First-principles data

Y4P2Se2S [P-42m] | PET-MAD-S 1.6 (machine-learned potential) | unit cell volume: 280.2 Å³ | number of formula units Z: 1
MoCrC2 [P-3m1, no. 164] | LAK | cell volume V: 38.65 Å³ | number of atoms in the cell: 4
CoNiSi4 [P4/mmm] | LDA | unit-cell volume (6 atoms): 73.94 Å³ | volume per atom: 12.32 Å³
SiO2 [Ibam, no. 72] | rigid-ion Morse (force field) | unit cell volume: 434.7 Å³ | number of atoms in the cell: 36 | volume per atom: 12.07 Å³
ordered Na0.25Li0.75Cl [Pm-3m, no. 221] | optB88-vdW | cell volume V: 145.5 Å³ | number of atoms in the cell: 8
InAl3P4 [Amm2, no. 38] | PBEsol | volume of the conventional unit cell: 345.5 Å³ | number of formula units Z: 2
Fe2Zn [Cmcm, no. 63] | r²SCAN | unit cell volume: 147.7 Å³ | number of formula units Z: 4
zinc-blende GaN [F-43m] | MS-B86bl | volume of the conventional unit cell (8 atoms): 92.41 Å³ | volume per atom: 11.55 Å³
Pb2ZrNbO6 [P4mm, no. 99] | MACE-MPA-0 (machine-learned potential) | unit cell volume: 146.7 Å³ | number of formula units Z: 1 | volume per atom: 14.67 Å³
Li3NdSb2 [P-3m1, no. 164] | PBE | unit cell volume: 134.0 Å³ | number of atoms in the cell: 6
Dy2ZnGa2O7 [Pnnm, no. 58] | r²SCAN | cell volume V (Z = 4): 588.0 Å³
Mn3Zn9B5 [P-62m] | PBE | unit cell volume: 195.8 Å³ | number of atoms in the cell: 17
Li2Cr4Si4O13 [P-1, no. 2] | r2SCAN+U | unit-cell volume (46 atoms): 522.6 Å³ | volume per atom: 11.36 Å³
BaSiTeO6 [P-6c2, no. 188] | mBEEF | conventional cell volume (Z = 2): 251.5 Å³
Pd2PtCo3O6 [C2/m, no. 12] | PET-OMAD-S (machine-learned potential) | cell volume V: 241.5 Å³ | number of atoms in the cell: 24
Pb3C2Ge [Pm] | PBE | unit cell volume (Z = 2): 282.3 Å³
CaTiPbO5 [P-1, no. 2] | PBEsol | unit-cell volume (Z = 2): 205.1 Å³
BaCaAu2As2 [P-3m1, no. 164] | PET-OMat-S (machine-learned potential) | conventional cell volume: 152.9 Å³ | number of formula units Z: 1
Pb2SeS [R-3m] | r²SCAN | conventional cell volume (hexagonal axes): 336.6 Å³ | number of atoms in the cell: 12
LaH2At [Pmmn] | r²SCAN | conventional cell volume (8 atoms): 159.7 Å³
CuF [Fm-3m, no. 225] | optB88-vdW | unit-cell volume (Z = 4): 95.73 Å³
wurtzite AlSb [P63mc, no. 186] | PBE+D3(BJ) | volume of the unit cell (4 atoms): 116.1 Å³
PtGe3S4 [Pmmm, no. 47] | MACE-MPA-0 (machine-learned potential) | cell volume V: 152.9 Å³ | number of formula units Z: 1
VAs [I41md] | HSE06 | unit-cell volume: 116.0 Å³ | number of formula units Z: 4